[r²SCAN] Ti4N (Pm-3m, no. 221): density of states at the Fermi level = 0.64 per eV per atom
[r²SCAN] LaAuSn2 (P21/m, no. 11): density of states at the Fermi level = 0.19 per eV per atom
[r²SCAN] Mn2PtSb6 (P-31m, no. 162): density of states at the Fermi level = 0.33 per eV per atom
[r²SCAN] ScFeRu (Imma, no. 74): density of states at the Fermi level = 0.63 per eV per atom
[r²SCAN] La5Au2Sn (I4/mcm, no. 140): density of states at the Fermi level = 0.85 per eV per atom
[r²SCAN] NiRhPtAl (I-4m2, no. 119): density of states at the Fermi level = 0.58 per eV per atom
[r²SCAN] NdTl3 (Pm-3m): density of states at the Fermi level = 0.47 per eV per atom
[r²SCAN] VNi7 (Fm-3m): density of states at the Fermi level = 0.86 per eV per atom
[r²SCAN] ScMgZn2 (P63/mmc, no. 194): density of states at the Fermi level = 0.34 per eV per atom
[r2SCAN+rVV10] BaYb2Se4 (Pnma, no. 62): density of states at the Fermi level = 0.94 per eV per atom
[r²SCAN] La2PdZn3Ga4 (P-4m2, no. 115): density of states at the Fermi level = 0.38 per eV per atom
[r²SCAN] ScPdAs (P63mc, no. 186): density of states at the Fermi level = 0.029 per eV per atom
[r²SCAN] ScPt2In2 (Pmmn): density of states at the Fermi level = 0.46 per eV per atom
[r²SCAN] Sc5Pd2Pt5 (C2/m, no. 12): density of states at the Fermi level = 0.48 per eV per atom
[r²SCAN] SrLaMg2 (P4/mmm, no. 123): density of states at the Fermi level = 0.67 per eV per atom
[r²SCAN] Ti6MoPd (I4/mmm): density of states at the Fermi level = 1.13 per eV per atom